Simulation summary

CaNb2Ir2 (I4/mmm); PBEsol+DMFT; linear specific heat coefficient γ: 7.095 mJ/(mol K²)
Mg2NiCu5 (P4/mmm); r2SCAN; energy above the hull (EAH): 80 meV atom⁻¹; cohesive energy (E_coh): 3.47 eV atom⁻¹; DOS at EF: 0.37 per eV per atom; γ_band: 6.88 mJ/(mol K²); volumetric mass density: 6.95 g/cm³
Cu6Zn (R-3); r2SCAN; energy above the hull (EAH): 3 meV atom⁻¹; cohesive energy (E_coh): 3.59 eV atom⁻¹; DOS at EF: 0.29 per eV per atom; γ_band: 4.83 mJ/(mol K²); volumetric mass density: 9.05 g/cm³
CaLa2Co2 (P2/m); PBEsol+DMFT; linear specific heat coefficient γ: 13.680 mJ/(mol K²)
ScNi2Sn3 (I4/mmm); r2SCAN; energy above the hull (EAH): 106 meV atom⁻¹; cohesive energy (E_coh): 4.15 eV atom⁻¹; DOS at EF: 0.49 per eV per atom; γ_band: 6.90 mJ/(mol K²); volumetric mass density: 7.21 g/cm³; formation energy E_f calculated with spin–orbit coupling (SOC): -0.292 eV atom⁻¹
TiNiRu5 (P4/mmm); PBEsol+DMFT; linear specific heat coefficient γ: 26.047 mJ/(mol K²)
glassy Si0.86Ca0.14OxNy (N/(N+O) = 0.25); r²SCAN+rVV10 (remark: a learned potential made the glass); vibrational contribution to the entropy at 300 K: 1.65 k_B per atom; ZPVE: 102 meV atom⁻¹
Na2ScRuO6 (P4/mmm), P4/mmm configuration, 33% heteroatomic pairs; PBEsol+DMFT; linear specific heat coefficient γ: 35.38 mJ/(mol K²)